Simulation summary

Y3Ni8Ir in R-3m
functional: DFT-r2SCAN
ρλ product along the least favorable axis: 18.3 ×10⁻¹⁶ Ω m²
degree of spin polarization of the current: 0.0 %

Sr2SiS4 in Pnma
functional: DFT-r2SCAN
E_f: -1.77 eV/atom

CH3Cl in Cmc2_1
functional: r2SCAN+rVV10
bulk-to-shear modulus ratio: 1.64
vl: 3.53 km/s
S-wave velocity VS: 2.05 km/s
mean sound speed: 2.27 km/s
Debye temperature (ΘD): 302 K
minimum phonon thermal conductivity: 0.85 W/(m K)

Tm13In2 in P-1, (101) surface
functional: DFT-r2SCAN
γ_surf: 1.11 J m⁻²

Ba8InSn2 in C2/m
functional: DFT-r2SCAN
shear modulus: 9.4 GPa
Young's modulus (Y): 23.7 GPa
Poisson ratio (ν): 0.26
density: 4.64 g/cm3
incompressibility K: 15.9 GPa
elastic anisotropy index Aᵁ: 0.66

Y2Zn5Si in Cmcm
functional: DFT-r2SCAN
mean Y Bader volume: 16.0 Å3
mean Zn Bader volume: 17.3 Å3
mean Si Bader volume: 25.9 Å3

YScO3 (100)/CaF2 (110) junction
functional: r2SCAN+rVV10
work per unit area to separate the interface into two free surfaces: 1.19 J m⁻²
shortest interatomic distance across the interface: 2.17 angstrom
potential step due to the interface dipole: 1.96 eV

C2H8Br2N2Zn in Ima2
functional: r2SCAN+rVV10
effective mass of electrons: 0.95 mₑ